First-principles data

Task: estimate the r2SCAN+SOC result for n-type carriers in LaCuMg₂S₄ in Cmcm.
Answer: Seebeck coefficient at 900 K (doping 1e+18 per cm³) -559 μV/K, Seebeck coefficient at 900 K (doping 1e+19 per cm³) -362 μV/K, Seebeck coefficient at 900 K (doping 1e+20 per cm³) -178 μV/K and Seebeck coefficient at 900 K (doping 1e+21 per cm³) -57 μV/K

Q: What does DD-r2SCANH give for GaAlAs2 in Pmm2?
A: The calculated smallest direct gap is 2.107 eV.